revTPSS gives rock-salt MgS [Fm-3m] a conventional cell volume of 141.5 Å³ and a number of formula units Z of 4.
CAM-B3LYP predicts that BiAlO3 [P4mm] has a unit-cell volume (5 atoms) of 59.66 Å³.
r²SCAN gives LiCa4B3N6 [Im-3m] a unit cell volume (Z = 2) of 355.6 Å³.
GGA-PBEsol gives TiNbSi [P-62m] a unit cell volume (Z = 3) of 139.7 Å³.
GGA-PBEsol predicts that H2CdSiO4 [Pm] has a volume of the conventional unit cell (8 atoms) of 65.67 Å³.
optB88-vdW predicts that AgCuTcCl6 [R3] has a cell volume (hexagonal axes) of 595.3 Å³, a number of atoms in the cell of 27 and a volume per atom of 22.05 Å³.
PET-OMat-S (machine-learned potential) gives NaBa3P [P6_3/mmc] a cell volume V (10 atoms) of 551.2 Å³.
r²SCAN+rVV10 predicts that TlMgIn2Br5 [Cmc2_1] has a cell volume of 1196 Å³ and a number of atoms in the cell of 36.
r²SCAN+U gives SrFeRhO6 [P312] a volume of the unit cell of 117.8 Å³ and a number of formula units Z of 1.
r²SCAN+rVV10 predicts that Eu2CuZnSn2 [P3m1] has a unit cell volume (Z = 1) of 145.1 Å³.
LAK predicts that MgHg5SeTe5 [P3m1] has a volume of the conventional unit cell (12 atoms) of 432.7 Å³.
GFN1-xTB (tight binding) gives Ti4N3 [I4/mmm] a unit cell volume of 147.0 Å³ and a number of atoms in the cell of 14.